First-principles data

Calculations on IrCu2Al in P2/m with DFT (LDA) yield a cell volume of 49.77 Å³ and a number of formula units Z of 1.
Calculations on Mg2PI in R-3m with r2SCAN+rVV10 yield a cell volume (hexagonal axes, Z = 3) of 281.4 Å³ and a volume per atom of 23.45 Å³.
Calculations on ZnIn6Ga3 in P2_1/c with DFT-r2SCAN yield a volume of the unit cell (20 atoms) of 464.6 Å³.
Calculations on YPdGa3 in I-4m2 with DFT-r2SCAN yield a cell volume V (10 atoms) of 181.7 Å³.
Calculations on Ce2TeI2 in R-3m with r2SCAN+rVV10 yield a cell volume V (hexagonal axes, Z = 3) of 564.6 Å³ and a volume per atom of 37.64 Å³.
Calculations on MgHgZn in P6_3/mmc with DFT-r2SCAN yield a conventional cell volume (6 atoms) of 113.5 Å³.
Calculations on CsPd2Sn in Pmmn with DFT-r2SCAN yield a unit cell volume (Z = 2) of 238.6 Å³.
Calculations on CsTa16C8P4Se8 in P3m1 with DFT-r2SCAN yield a cell volume (Z = 1) of 676.4 Å³ and a volume per atom of 18.28 Å³.
With BEEF-vdW, we obtain for CaMgSb in I4/mmm a volume of the unit cell of 328.7 Å³, a number of formula units Z of 4 and a volume per atom of 27.39 Å³.
Calculations on BaSrSnO4 in Cmc2_1 with rigid-ion Morse (force field) (remark: doubtful) yield a cell volume V (28 atoms) of 440.1 Å³ and a volume per atom of 15.72 Å³.
With HISS, we obtain for Mg2Hg4TeSSe4 in C2/m a volume of the conventional unit cell of 550.9 Å³ and a number of atoms in the cell of 24.
With MACE-MPA-0 (machine-learned potential), we obtain for Hf2ZrGeO8 in P2 a unit cell volume (12 atoms) of 162.4 Å³.
Calculations on Mg2HgZn3O6 in P3m1 with DFT-HSE06 yield a volume of the unit cell of 152.8 Å³ and a number of formula units Z of 1.
With DFT-PBEsol, we obtain for Sn2HfSiO8 in Imm2 a cell volume V of 267.0 Å³ and a number of atoms in the cell of 24.
With r2SCAN+rVV10, we obtain for RbScTe2 in P6_3/mmc a cell volume (8 atoms) of 268.6 Å³ and a volume per atom of 33.57 Å³.
With DFT-r2SCAN, we obtain for TlPa7O19 in P-6c2 a unit cell volume (54 atoms) of 835.4 Å³ and a volume per atom of 15.47 Å³.